Computed values

crystal; symmetry; theory; result
Ni-Au-Zn compound NiAu3Zn; Cmcm, orthorhombic; r²SCAN; "magnitude of CQ(Zn) 0.544 MHz; highest pure quadrupole resonance frequency of zinc 0.151 MHz"
ilmenite-type NiMnO3; R-3, rhombohedral; r2SCAN+U; "magnitude of CQ(Mn) 6.45 MHz; highest pure quadrupole resonance frequency of manganese 1.94 MHz; EFG tensor eigenvalue Vzz for O -6.45 ×10²¹ V/m²; asymmetry parameter of the electric field gradient at O 0.09; magnitude of CQ(O) 3.99 MHz; highest pure quadrupole resonance frequency of oxygen 1.20 MHz"